Calculated properties

According to SevenNet-l3i5 (machine-learned potential), trigonal Cu2ZnO3 (P-3m1, #164) has an elastic constant C11 of 225.2 GPa, an elastic constant C12 of 167.1 GPa, an elastic constant C13 of 127.5 GPa, an elastic constant C33 of 255.4 GPa and an elastic constant C44 of -17.58 GPa. According to r2SCAN meta-GGA, Pb (I41/amd) (remark: doubtful: the cell is unstable against strain in DFT) has an elastic constant C11 of -8.39 GPa, an elastic constant C12 of 114.6 GPa, an elastic constant C13 of 26.12 GPa, an elastic constant C33 of 74.43 GPa and an elastic constant C44 of 6.82 GPa.